Compound & Space group & System & Functional & Remark & Result & experimental value \\
\hline
YOs$_3$Be$_2$Al$_6$ & P6/mmm & (10$\bar{1}$1) facet & DFT-r2SCAN & - & surface energy γ 1.77 J m⁻² & - \\
Ca$_3$Pd$_7$Ag$_2$ & C2/m & neutral Pd vacancy ($\mathrm{V_{Pd}}$) (7-fold site), supercell of 36 atoms & DFT-r2SCAN & - & average outward movement of the atoms coordinating the defect site -0.061 Å; max. displacement of host atoms 0.176 Å & - \\
MnFeCoNi & R3m & (0001) in-plane biaxial strain of +3% & PBEsol+DMFT & - & largest lasting magnetic moment of any d shell in the paramagnetic regime 1.771 μ_B; max. instantaneous d moment 2.631 μ_B; quasiparticle mass renormalization 3.083 & - \\
Ta3NiH4 & R3c & - & DFT-r2SCAN & - & cell volume per atom 9.5 Å³/atom & - \\
CaPbSO$_6$ & P312 & - & HISS+SOC & - & min. optical phonon freq. at Γ (imag. as negative) 83.10 1/cm & - \\
ScPtNiCu & Pmmm & - & DFT-HSE06 & - & min. optical phonon freq. at Γ (imag. as negative) 143.3 1/cm & - \\
Mo$_2$CrS$_2$Se$_4$ & P3m1 & (0001) in-plane biaxial strain of -3% & rVV10 & not the ground state; doubtful & cell volume per atom 19.4 Å³/atom & - \\
LaLuO$_3$ (100) [Pnma] with a NiAl (110) [Pm$\bar{3}$m] overlayer & - & - & r2SCAN+rVV10 & - & shortest distance across the interface 1.81 Å; interface dipole Δ 1.60 eV & - \\
CaAuZn2Si & I4mm & - & DFT-r2SCAN & - & interband imaginary permittivity ε″ at 0.5 eV 20; interband imaginary permittivity ε″ at 0.75 eV 9.7; interband imaginary permittivity ε″ at 1 eV 5.5; interband imaginary permittivity ε″ at 1.25 eV 5.9; interband imaginary permittivity ε″ at 1.5 eV 8.9; interband imaginary permittivity ε″ at 2 eV 17 & - \\
α-CuAlCl$_4$ & - & substitutional Si impurity at the Al site ($\mathrm{Si_{Al}}$), in the growth regime where the defect forms most readily & r2SCAN with HSE06 band edges & - & defect formation energy ΔH$_D$,q (q = +1, E$_F$ = E$_V$) 0.01 eV; defect formation energy ΔH$_D$,q (q = -1, E$_F$ = E$_V$) 4.31 eV & - \\
TiPtSn (110) [F$\bar{4}$3m] with a Ni$_3$Se$_2$ (10$\bar{1}$1) [R32] overlayer & - & - & r2SCAN+rVV10 & this method failed a lab check: work of separation & interfacial work of separation 1.79 J m⁻² & - \\
ordered LaPd$_2$As$_{1.5}$P$_{0.5}$ & P$\bar{4}$m2 & - & DFT-r2SCAN & - & ratio of absorption cross-section to particle volume for a small sphere suspended in water at wavelengths of 400 to 700 nm 17 μm²/μm³; ratio of absorption cross-section to particle volume for a small sphere suspended in water at wavelengths of 700 to 1350 nm 8.2 μm²/μm³ & - \\
Na$_5$OsO$_6$ & C2/m & - & r2SCAN shifted to the HSE06 gap & - & real part of the refractive index for E ∥ b at 589 nm 0.18; refractive index at 589 nm for light polarized at 6° to a 1.62; refractive index (589 nm, nearly ⊥ ab plane) 2.25 & - \\
Na$_2$PtBr$_4$ & I4/mmm & - & r2SCAN+rVV10 & - & ab-plane hole mass 8.7 m0; hole effective mass along the c axis 1.2 m0 & - \\
Sr$_2$ZnGa$_4$Ge$_3$ & P$\bar{4}$m2 & - & DFT-r2SCAN & - & compression modulus 58 GPa & - \\
Sr$_4$Cu$_2$O$_7$ & P2$_1$/c & - & r2SCAN with spin–orbit coupling & The undoped crystal's own electrons and holes change the coefficient by 10 μV/K or more up to 10¹⁹ per cm³ at 900 K, and the second set's often at heavier doping and lower temperature too. Those values hang on the gap, and on giving electrons and holes the same relaxation time. r2SCAN usually makes a gap too narrow & relaxation-time-normalized conductivity at 600 K (undoped, second-highest principal value) 0.00022 ×10¹⁸ per Ω m s; relaxation-time-normalized conductivity at 900 K (undoped, second-highest principal value) 0.0090 ×10¹⁸ per Ω m s; undoped σ/τ along the least conducting axis at 600 K 0.00015 ×10¹⁸ per Ω m s; undoped σ/τ along the least conducting axis at 900 K 0.0065 ×10¹⁸ per Ω m s & - \\
Ba$_4$Nb$_2$O$_9$ & P6$_3$/m & - & DFT-r2SCAN & - & ε$_{elec}$ from r2SCAN 3.76 & - \\
Ag2ZnSiS4 & I-4 & -4.5% biaxial strain in the (001) plane, other dimensions held & TASK & - & calculated band gap 3.39 eV & unstrained Ag2ZnSiS4 (Pc): optical gap = 3.28 eV \\
Hg$_3$AlAsSF$_4$ & P3m1 & - & G₀W₀@r2SCAN (with r2SCAN's spin-orbit coupling added) & - & calculated G0W0+SOC direct band gap 2.88 eV; calculated E$_g$,dir − E$_g$ (G0W0+SOC) 1.01 eV & - \\
HfCoRu$_2$C & P4/mmm & - & r2SCAN with spin–orbit coupling & - & Co orbital moment for magnetization along the c axis 0.046 μ_B; Hf orbital moment for magnetization along the a axis -0.006 μ_B & - \\
LiBa$_3$SbO$_6$ & R$\bar{3}$c & - & DFT-r2SCAN & - & r2SCAN band gap before spin-orbit correction 3.93 eV & - \\
K$_3$GaH$_6$ & Cmc2$_1$ & - & DFT-r2SCAN & - & formation energy relative to the convex hull 27 meV/atom; cohesive energy 2.18 eV atom⁻¹; volumetric mass density 1.84 g cm⁻³ & - \\
CeHfF$_7$ & P2$_1$ & - & r2SCAN+U & - & calculated smallest valence-to-conduction band separation at the same k-point 2.05 eV; calculated band-gap energy (incl. SOC) 1.98 eV & - \\
AlN glass & - & substitutional Ni impurity at the Al site ($\mathrm{Ni_{Al}}$) & DFT-HSE06 & this method missed its lab check in oxides; a learned potential made the glass; often inside a band & trap level σ over sites (vertical transition -1 → -2, energies from E$_v$) 0.55 eV & - \\